First-principles data

Task: estimate the r²SCAN result for CuGeO3 (P21/c).
Answer: isochoric molar heat capacity at 50 K 11.0 J/(mol K), isochoric molar heat capacity at 100 K 34.5 J/(mol K), isochoric molar heat capacity at 200 K 70.5 J/(mol K), isochoric molar heat capacity at 298 K 91.5 J/(mol K), isochoric molar heat capacity at 600 K 114.0 J/(mol K) and isochoric molar heat capacity at 1000 K 120.5 J/(mol K)

Task: estimate the r2SCAN+U, quasi-harmonic to first order, at constant pressure, with the electrons' part, if any result for TiLaAsO$_{6}$ (P6$_{3}$22, No. 182).
Answer: C$_{p}$(300 K) from r2SCAN+U 165.6 J/(mol K)

Task: estimate the PBEsol+DMFT result for the Mg-Ni compound MgNi$_{5}$ (P$\bar{6}$2m, No. 189).
Answer: electronic specific-heat coefficient γ 73.02 mJ/(mol K²)

Task: estimate the PBEsol+DMFT result for Ti4TaFe5 (P4/mmm).
Answer: electronic specific-heat coefficient γ 23.56 mJ/(mol K²)

Q: What does r²SCAN give for the Ti-Ir-Al compound TiIr$_{5}$Al$_{4}$ (P4/mmm, No. 123)?
A: The E above hull is 15 meV per atom, the cohesive energy (E$_{coh}$) is 6.51 eV/atom, the density of states at the Fermi energy is 0.22 per eV per atom, the Sommerfeld parameter γ from the bare DOS at E$_{F}$ is 5.1 mJ/(mol K²), the D$_{calc}$ is 13.51 g cm⁻³ and the formation energy E$_{f}$ calculated with spin–orbit coupling (SOC) is -1.014 eV/atom.

Q: What does r2SCAN, harmonic, at constant volume give for La$_{2}$Ir$_{3}$Ge$_{5}$ (lanthanum iridium germanide) (Ibam, No. 72)?
A: The C$_{V}$(298 K) from r2SCAN harmonic phonons is 238 J/(mol K).

Task: estimate the r²SCAN result for the Fe-Pd compound FePd$_{5}$ (R32, No. 155).
Answer: E above hull 39 meV per atom, cohesive energy (E$_{coh}$) 4.29 eV/atom, density of states at the Fermi energy 0.62 per eV per atom, Sommerfeld parameter γ from the bare DOS at E$_{F}$ 8.76 mJ/(mol K²) and D$_{calc}$ 11.14 g cm⁻³

Task: estimate the r²SCAN result for Fe2CoSnC (Cmmm).
Answer: E above hull 265 meV per atom, cohesive energy (E$_{coh}$) 4.82 eV/atom, density of states at the Fermi energy 0.42 per eV per atom, Sommerfeld parameter γ from the bare DOS at E$_{F}$ 5.00 mJ/(mol K²), D$_{calc}$ 8.49 g cm⁻³ and formation energy E$_{f}$ calculated with spin–orbit coupling (SOC) 0.167 eV/atom

Task: estimate the r²SCAN result for the La-Ga compound La$_{5}$Ga$_{2}$ (Ibam, No. 72).
Answer: E above hull 40 meV per atom, cohesive energy (E$_{coh}$) 4.01 eV/atom, density of states at the Fermi energy 1.00 per eV per atom, Sommerfeld parameter γ from the bare DOS at E$_{F}$ 16.59 mJ/(mol K²) and D$_{calc}$ 6.51 g cm⁻³

Task: estimate the PBEsol+DMFT result for the Mg-Sc-Ru compound Mg$_{3}$Sc$_{4}$Ru (P4/mmm, No. 123).
Answer: electronic specific-heat coefficient γ 14.400 mJ/(mol K²)

Q: What does PBEsol+DMFT give for CrC (Cmcm) (on the lattice of CrB)?
A: The electronic specific-heat coefficient γ is 4.994 mJ/(mol K²).

Task: estimate the PBEsol+DMFT result for the Y-Ru-Cu compound Y$_{4}$RuCu$_{3}$ (P4/mmm, No. 123).
Answer: electronic specific-heat coefficient γ 13.032 mJ/(mol K²)

Task: estimate the r2SCAN+rVV10 result for C$_{10}$H$_{14}$MnN$_{8}$O$_{2}$ (P$\bar{1}$, No. 2).
Answer: vibrational contribution to the entropy at 50 K 56 J/(mol K), vibrational contribution to the entropy at 100 K 161 J/(mol K), vibrational contribution to the entropy at 200 K 340 J/(mol K), vibrational contribution to the entropy at 298 K 480 J/(mol K), vibrational contribution to the entropy at 600 K 805 J/(mol K) and vibrational contribution to the entropy at 1000 K 1124 J/(mol K)

Task: estimate the r²SCAN result for the La-Sc-Rh compound La$_{2}$Sc$_{3}$Rh$_{2}$ (C2/m, No. 12).
Answer: E above hull 68 meV per atom, cohesive energy (E$_{coh}$) 4.96 eV/atom, density of states at the Fermi energy 0.97 per eV per atom, Sommerfeld parameter γ from the bare DOS at E$_{F}$ 16.03 mJ/(mol K²) and D$_{calc}$ 6.00 g cm⁻³

Task: estimate the r²SCAN result for GaAsO$_{4}$ (I4$_{1}$md, No. 109).
Answer: vibrational contribution to the entropy at 50 K 2.4 J/(mol K), vibrational contribution to the entropy at 100 K 15.6 J/(mol K), vibrational contribution to the entropy at 200 K 52.8 J/(mol K), vibrational contribution to the entropy at 298 K 88.8 J/(mol K), vibrational contribution to the entropy at 600 K 174.0 J/(mol K) and vibrational contribution to the entropy at 1000 K 245.4 J/(mol K)

Task: estimate the r2SCAN, harmonic result for Sc$_{2}$TiN$_{3}$ (scandium titanium nitride) (P$\bar{3}$m1, No. 164) (element: Ti).
Answer: ω$_{upper}$/ω$_{lower}$ of the lowest phonon gap (r2SCAN, 1 if none) 1, zero-point energy E$_{ZP}$ from r2SCAN phonons 73.0 meV per atom, r2SCAN phonon entropy S$_{ph}$(298 K) 87.0 J/(mol K), Ti phonon band center from r2SCAN 252 1/cm, r²SCAN average force constant of titanium 198 N/m and RMS displacement of Ti along one axis at 0 K (r2SCAN) 0.0394 Å